With RPBE, we obtain for Ti3AlN (space group Pm-3m) a unit cell volume of 71.96 Å³ and a number of formula units Z of 1.
Calculations on NiCo4 (space group I4/m) with DFT (PBEsol) yield a unit cell volume (10 atoms) of 104.0 Å³.
Calculations on post-aragonite strontium carbonate with r2SCAN meta-GGA yield a unit cell volume of 116.3 Å³, a number of atoms in the cell of 10 and a volume per atom of 11.63 Å³.
With r2SCAN meta-GGA, we obtain for Li2BeO2 (space group P21/c) a unit cell volume of 153.8 Å³ and a number of atoms in the cell of 20.
With r2SCAN meta-GGA, we obtain for Ca2AuAs (space group Fm-3m) a unit cell volume of 377.0 Å³, a number of atoms in the cell of 16 and a volume per atom of 23.56 Å³.
Calculations on BaLaZn2 (space group P4/mmm) with r2SCAN meta-GGA yield a unit cell volume (Z = 1) of 119.6 Å³.
Calculations on Ca2Ni3 (space group R-3m) with r2SCAN meta-GGA yield a unit cell volume (hexagonal axes, 15 atoms) of 334.8 Å³.
Calculations on Pt3Au5 (space group Cmmm) with r2SCAN meta-GGA yield a unit cell volume (16 atoms) of 266.6 Å³.
Calculations on Hg2CdTe2Se (space group Cmc2_1) with r2SCAN+rVV10 yield a unit cell volume of 782.4 Å³ and a number of formula units Z of 4.
With HSE12, we obtain for Ti3CuAl2 (space group P4/mmm) a unit cell volume of 92.19 Å³, a number of formula units Z of 1 and a volume per atom of 15.37 Å³.
With r2SCAN+rVV10, we obtain for Y2ThSe4 (space group Cmmm) a unit cell volume of 378.7 Å³ and a number of formula units Z of 2.
Calculations on RbGaGe2S6 (space group P1) with r2SCAN+rVV10 yield a unit cell volume (10 atoms) of 239.5 Å³ and a volume per atom of 23.95 Å³.
With DFT (PBE), we obtain for K2Ti3Se6 (space group P-31m) a unit cell volume of 283.5 Å³ and a number of formula units Z of 1.
Calculations on K4Li2AsP (space group Amm2) with DFT (PBE) yield a unit cell volume of 477.0 Å³ and a number of formula units Z of 2.
Calculations on L21 FeCo2Ge with PET-OMat-S (machine-learned potential) yield a unit cell volume of 188.7 Å³ and a number of formula units Z of 4.
Calculations on Ga4Se3S (space group Pmc21) with r2SCAN+D4 yield a unit cell volume of 383.4 Å³, a number of atoms in the cell of 16 and a volume per atom of 23.96 Å³.